Computed values

SiGe (P63/mmc, no. 194) by DFT (LDA) (remark: doubtful) → mean density of states in a window of roughly ±0.2 eV centred on E_F 0.327 states/eV per atom
Al2SbP (P3m1) by DFT-PBEsol (remark: doubtful) → basal-plane linear expansion coefficient α_⊥ at 300 K 3.744 ppm/°C, linear expansion coefficient α_∥c at 300 K 2.008 ppm/°C